When Hg1 I1 In1 Te1 (P3m1, no. 156) is calculated with r2SCAN+rVV10, the occupied Te 5s band center relative to the valence band maximum is -10.93 eV, the per-atom electron population of the occupied Te(5p) states is 4.3, the occupied Te 5p band center relative to the valence band maximum is -2.41 eV, the per-atom electron population of the occupied I(5p) states is 5.5 and the occupied I 5p band center relative to the valence band maximum is -2.33 eV.
When Ag2 Ba1 Ge1 S3 Te1 (P1, no. 1) is calculated with r2SCAN+rVV10, the occupied S 3p band center relative to the valence band maximum is -3.63 eV.
We ran r2SCAN on As1 Cu3 S3 (C2/c, no. 15) and found that its occupied S 3p band center relative to the valence band maximum is -4.42 eV.
When Ba1 Ni1 Sc1 Se3 (P-1, no. 2) is calculated with r2SCAN+rVV10, the occupied Se 4p band center relative to the valence band maximum is -3.27 eV.
When Al1 Au1 Te2 (P1, no. 1) is calculated with r2SCAN+rVV10, the occupied Te 5p band center relative to the valence band maximum is -2.82 eV.
When RbNa2InBr4 (P2/m) is calculated with r2SCAN+rVV10, the occupied Br 4p band center relative to the valence band maximum is -2.10 eV.
When Br5 Mn1 Sn1 Tl1 (C2/c, no. 15) is calculated with r2SCAN+U+rVV10, the occupied Sn 5s band center relative to the valence band maximum is -5.03 eV, the per-atom electron population of the occupied Sn(5p) states is 1.4, the per-atom electron population of the occupied Br(4p) states is 5.5 and the occupied Br 4p band center relative to the valence band maximum is -2.46 eV.
When Cl7 Rb1 Sb2 (P-1, no. 2) is calculated with r2SCAN+rVV10, the occupied Cl 3p band center relative to the valence band maximum is -1.97 eV.
When Cs1 Ga1 S4 Sn1 (P2₁/m, no. 11) is calculated with r2SCAN+rVV10, the occupied Sn 5s band center relative to the valence band maximum is -8.09 eV, the per-atom electron population of the occupied Sn(5p) states is 1.9, the per-atom electron population of the occupied S(3p) states is 4.7 and the occupied S 3p band center relative to the valence band maximum is -2.17 eV.
When Rb4 Sc3 Te8 U1 (R-3m, no. 166) is calculated with r2SCAN+rVV10, the occupied U 5f band center relative to the valence band maximum is -0.22 eV, the per-atom electron population of the occupied Te(5s) states is 1.8, the occupied Te 5s band center relative to the valence band maximum is -11.32 eV, the per-atom electron population of the occupied Te(5p) states is 4.8 and the occupied Te 5p band center relative to the valence band maximum is -2.96 eV.
When LaCrS3 (Pnma) is calculated with r2SCAN, the occupied S 3p band center relative to the valence band maximum is -3.10 eV.
When Cl5 Li1 Tl2 V1 (Cmc2₁, no. 36) is calculated with r2SCAN+U+rVV10, the occupied Cl 3p band center relative to the valence band maximum is -3.53 eV.
When Ag1 Cr1 P2 Se6 (C2, no. 5) is calculated with r2SCAN+rVV10, the occupied Se 4p band center relative to the valence band maximum is -3.15 eV.
When Cl4 Fe1 Rb1 Tl1 (P-1, no. 2) is calculated with r2SCAN+U+rVV10, the occupied Fe 3d band center relative to the valence band maximum is -3.60 eV, the per-atom electron population of the occupied Cl(3p) states is 5.6 and the occupied Cl 3p band center relative to the valence band maximum is -2.56 eV.
We ran r2SCAN+rVV10 on BaCeCuSeS2 (Cmcm) and found that its occupied Cu 3d band center relative to the valence band maximum is -2.77 eV, its per-atom electron population of the occupied Se(4p) states is 4.9, its occupied Se 4p band center relative to the valence band maximum is -3.76 eV, its per-atom electron population of the occupied S(3p) states is 4.9 and its occupied S 3p band center relative to the valence band maximum is -3.52 eV.
We ran r2SCAN+rVV10 on Ba2ZrTe4 (P21/m) and found that its occupied Te 5p band center relative to the valence band maximum is -1.60 eV.
We ran r2SCAN+rVV10 on Cl5 Cs1 Hg1 Pb1 (C2/c, no. 15) and found that its occupied Hg 5d band center relative to the valence band maximum is -5.80 eV, its per-atom electron population of the occupied Cl(3p) states is 5.6 and its occupied Cl 3p band center relative to the valence band maximum is -1.91 eV.
We ran r2SCAN+rVV10 on La2CdCl8 (C2/m) and found that its occupied Cl 3p band center relative to the valence band maximum is -1.58 eV.
We ran r2SCAN+rVV10 on RbNpI2Br6 (P-1) and found that its occupied I 5p band center relative to the valence band maximum is -1.49 eV, its per-atom electron population of the occupied Br(4p) states is 5.2 and its occupied Br 4p band center relative to the valence band maximum is -1.90 eV.
We ran r2SCAN+rVV10 on K3Tl3CaI8 (R-3m) and found that its occupied I 5p band center relative to the valence band maximum is -1.33 eV.
We ran r2SCAN+rVV10 on Cs2 Mn1 Se4 Zr1 (Fddd, no. 70) and found that its occupied Se 4p band center relative to the valence band maximum is -1.77 eV.
When Ag1 Cl4 Pb1 Tl1 (P2₁/m, no. 11) is calculated with r2SCAN+rVV10, the occupied Pb 6s band center relative to the valence band maximum is -6.35 eV, the per-atom electron population of the occupied Pb(6p) states is 1.2, the per-atom electron population of the occupied Cl(3p) states is 5.5 and the occupied Cl 3p band center relative to the valence band maximum is -2.11 eV.
We ran r2SCAN+rVV10 on As1 Hg1 S3 Tl1 (Cmce, no. 64) and found that its occupied As 4s band center relative to the valence band maximum is -10.79 eV, its per-atom electron population of the occupied As(4p) states is 2.8, its per-atom electron population of the occupied S(3p) states is 4.6 and its occupied S 3p band center relative to the valence band maximum is -2.55 eV.
We ran r2SCAN+U+rVV10 on RbTl2MnBr6 (P1) and found that its occupied Mn 3d band center relative to the valence band maximum is -4.00 eV, its per-atom electron population of the occupied Br(4p) states is 5.4 and its occupied Br 4p band center relative to the valence band maximum is -1.80 eV.
When Cd1 In1 Sb1 Se1 (R3m, no. 160) is calculated with r2SCAN+rVV10, the occupied Sb 5s band center relative to the valence band maximum is -9.15 eV, the per-atom electron population of the occupied Sb(5p) states is 3.8, the occupied Sb 5p band center relative to the valence band maximum is -2.24 eV, the per-atom electron population of the occupied Se(4p) states is 5.0 and the occupied Se 4p band center relative to the valence band maximum is -3.10 eV.
We ran r2SCAN+U on Br6 K1 Pu1 Sr1 (P-31c, no. 163) and found that its occupied Br 4p band center relative to the valence band maximum is -1.94 eV.
When Ag1 Bi5 Te8 (F-43m, no. 216) is calculated with r2SCAN+rVV10, the occupied Te 5s band center relative to the valence band maximum is -10.50 eV, the per-atom electron population of the occupied Te(5p) states is 4.4 and the occupied Te 5p band center relative to the valence band maximum is -1.95 eV.
When Cr1 Na3 Np2 S6 (C2/m, no. 12) is calculated with r2SCAN, the occupied S 3p band center relative to the valence band maximum is -3.41 eV.
We ran r2SCAN+rVV10 on Cs1 Sc1 Se3 Zn1 (Cmcm, no. 63) and found that its occupied Se 4p band center relative to the valence band maximum is -2.08 eV.
When Cl4 Hg2 In1 Tl1 (P1, no. 1) is calculated with r2SCAN+rVV10, the occupied In 5s band center relative to the valence band maximum is -8.54 eV, the per-atom electron population of the occupied In(5p) states is 1.3, the per-atom electron population of the occupied Cl(3p) states is 5.4 and the occupied Cl 3p band center relative to the valence band maximum is -3.80 eV.
We ran r2SCAN on Co1 Ge1 Li2 S4 (Pc, no. 7) and found that its occupied S 3p band center relative to the valence band maximum is -2.54 eV.
When Cs2 Ge1 S1 Se2 (C2/m, no. 12) is calculated with r2SCAN+rVV10, the occupied Se 4p band center relative to the valence band maximum is -0.97 eV, the per-atom electron population of the occupied S(3p) states is 4.7 and the occupied S 3p band center relative to the valence band maximum is -2.37 eV.